DFT results

Within r²SCAN+rVV10, R-3c Ba3W2O9(11-20) on P42/mnm TiO2(100) is found to have a work of separation of 0.673 J/m2, a minimum interfacial distance of 1.75 Å and an interface dipole (ID) of -2.29 eV.
a trigonal barium antimonate (11-20)/cubic lithium iodide (100) junction was studied in r²SCAN+rVV10, where its work of separation equals 0.64 J/m2, its minimum interfacial distance equals 1.87 Å and its interface dipole (ID) equals -0.65 eV.
Within r²SCAN+rVV10, a hexagonal tungsten diselenide (0001)/triclinic calcium pyrovanadate (001) junction is found to have a work of separation of 0.35 J/m2, a minimum interfacial distance of 2.89 Å and an interface dipole (ID) of -0.09 eV.
a hexagonal scandium monotelluride (10-10)/tetragonal tantalum dioxide (110) junction was studied in r²SCAN+rVV10, where its work of separation equals 1.05 J/m2, its minimum interfacial distance equals 1.97 Å and its contact potential difference (CPD) equals -0.61 eV.